compound & symmetry & method & result & measured \\
\hline
SiCCl$_{3}$F$_{3}$ & C2/m & HSE06 & calculated E$_{g}$^dir 7.72 eV; bandgap calculated with spin–orbit coupling (SOC) 7.72 eV & - \\
fergusonite LuNbO$_{4}$ & C2/c & GW (G₀W₀@r²SCAN) & calculated E$_{g}$^dir 5.81 eV; Z(VBM) 0.77; Z$_{CBM}$ 0.80; bandgap calculated with spin–orbit coupling (SOC) 5.69 eV; calculated lowest direct energy gap with spin–orbit effects 5.78 eV & - \\
Tl2Cd3Cl8 & C2/m & HSE06 & calculated E$_{g}$^dir 4.65 eV; bandgap calculated with spin–orbit coupling (SOC) 4.40 eV; calculated lowest direct energy gap with spin–orbit effects 4.52 eV & - \\
Hg3CrO2F6 & R-3m & HSE06 & calculated E$_{g}$^dir 1.14 eV; bandgap calculated with spin–orbit coupling (SOC) 1.14 eV & - \\
InRhF$_{6}$ & C2/m & r²SCAN+rVV10 & calculated E$_{g}$^dir 2.25 eV & - \\
KGaO$_{2}$ & Pbca & HSE06 & calculated E$_{g}$^dir 4.94 eV; density 3.83 g/cm³; formation energy with respect to competing phases -132 meV atom⁻¹ & density 3.78 g/cm³ \\
Rb$_{2}$AgInAs$_{2}$ & Ibam & HSE06 & calculated E$_{g}$^dir 0.90 eV; bandgap calculated with spin–orbit coupling (SOC) 0.78 eV & - \\
KTlWS4 & P21/m & HSE06 & calculated E$_{g}$^dir 2.86 eV; bandgap calculated with spin–orbit coupling (SOC) 2.60 eV; calculated lowest direct energy gap with spin–orbit effects 2.81 eV & - \\
Ac$_{2}$MgMnS$_{5}$ & Cmc2$_{1}$ & HSE06 & calculated E$_{g}$^dir 2.39 eV; bandgap calculated with spin–orbit coupling (SOC) 2.19 eV & - \\
LaCu$_{3}$O$_{6}$ & P$\bar{3}$m1 & r2SCAN & calculated E$_{g}$^dir 0.71 eV & - \\